Simulation summary

* Cu2SO4 (copper(I) sulfate) (I4_1/a): r2SCAN+U+rVV10 magnetic moment 0.00 μB per formula unit
* CoGa (P2_13): DFT-LDA magnetic moment 0.00 μB per formula unit